Task: estimate the r²SCAN with spin–orbit coupling result for MgSnSi$_{2}$O$_{6}$ in No. 15.
Answer: energy separation of the spin-split valence bands 0.00 meV, linear-in-k valence-band spin-splitting parameter 0.00 eV Å, spin splitting of the conduction band 0.00 meV and k-linear conduction-band spin-splitting coefficient 0.00 eV Å

Q: What does DFT (r2SCAN) give for the calcium platinum iridium oxide CaPtIrO$_{6}$ in No. 163?
A: The net spin moment is 0.00 μB per atom.

Q: What does DFT (r2SCAN) give for the vanadium iridium germanide V$_{6}$IrGe in No. 200?
A: The elongation ratio of the Wulff shape is 1, the flatness of the equilibrium crystal shape is 1, the fraction of the Wulff shape covered by the predominant {hkl} family is 33.5 %, the surface energy weighted by Wulff facet area fractions is 2.73 J/m², the ΔE$_{f}$ (5 nm particle) is -0.170 eV per atom and the sphericity Ψ of the equilibrium particle shape is 0.97.

Task: estimate the DFT (r2SCAN) result for ordered Mg$_{0.5}$Cd$_{0.25}$Zn$_{0.25}$Te in No. 115.
Answer: lowest zone-centre optic mode frequency (negative when imaginary) 35.01 1/cm, mean electronic dielectric constant ε$_{∞}$ 6.160 and mean long-wavelength refractive index 2.482

Task: estimate the DFT (r2SCAN) result for intermetallic CaCo$_{6}$Ga$_{6}$ in No. 71.
Answer: net spin moment 0.74 μB per atom

Task: estimate the DFT (r2SCAN) result for a Mn$_{3}$Ni/HfO$_{2}$ stack (remark: a learned potential made the glass).
Answer: work function of the separated electrode 4.308 eV and work of adhesion W$_{ad}$ for rigid separation 2.562 J/m²

Task: estimate the r²SCAN+rVV10 result for the sodium indium telluride NaInTe$_{2}$ in No. 140.
Answer: wavenumber of the lowest optical phonon at the Γ point 48 1/cm and highest phonon frequency at Γ with the non-analytical term correction 194 1/cm

Task: estimate the r²SCAN with HSE06 band edges result for Zn$_{Ag}$ in silver zinc gallium oxide AgZn$_{2}$GaO$_{4}$ in No. 121 (remark: further charges may be stable).
Answer: (+/0) donor level above the valence band 1.62 eV and (+/0) donor level below the conduction band 0.03 eV

Q: What does r²SCAN+U give for Lu$_{2}$Co(SO$_{4}$)$_{2}$(TeO$_{3}$)$_{2}$ in No. 2 (remark: without LO-TO splitting)?
A: The highest optical phonon frequency at Γ is 1151 1/cm.

Task: estimate the HSE06 with spin–orbit coupling result for free holes in intermetallic TaPtAl in No. 216.
Answer: Seebeck coefficient (1e+18 cm⁻³ doping, 600 K) 663 μV/K, Seebeck coefficient (1e+19 cm⁻³ doping, 600 K) 465 μV/K, Seebeck coefficient (1e+20 cm⁻³ doping, 600 K) 269 μV/K and Seebeck coefficient (1e+21 cm⁻³ doping, 600 K) 91 μV/K

Q: What does r²SCAN with spin–orbit coupling give for holes in InSbS3 in Pnma?
A: The Seebeck coefficient (1e+18 cm⁻³ doping, 900 K) is 798 μV/K, the Seebeck coefficient (1e+19 cm⁻³ doping, 900 K) is 600 μV/K, the Seebeck coefficient (1e+20 cm⁻³ doping, 900 K) is 402 μV/K and the Seebeck coefficient (1e+21 cm⁻³ doping, 900 K) is 206 μV/K.

Task: estimate the r²SCAN+rVV10 result for ordered W$_{0.75}$Mo$_{0.25}$Te$_{0.5}$SeS$_{0.5}$ in No. 156.
Answer: avg. Bader vol. (W) 14.5 Å^3, avg. Bader vol. (Mo) 13.9 Å^3, avg. Bader vol. (Te) 27.2 Å^3, avg. Bader vol. (Se) 24.2 Å^3 and avg. Bader vol. (S) 22.4 Å^3